Task: estimate the PET-OMat-S (machine-learned potential) result for Co3Si (space group Pmmn).
Answer: cell volume (8 atoms) 85.35 Å³

Q: What does SevenNet-l3i5 (machine-learned potential) give for S (elemental sulfur) (space group Pm-3m)?
A: The unit cell volume is 17.01 Å³ and the number of atoms in the cell is 1.

Task: estimate the r²SCAN result for HfZr2Al12C12 (space group P3m1).
Answer: unit-cell volume 318.3 Å³, number of formula units Z 1 and volume per atom 11.79 Å³

Task: estimate the r²SCAN result for TiNbSbO6 (space group P21/c).
Answer: cell volume (36 atoms) 436.7 Å³ and volume per atom 12.13 Å³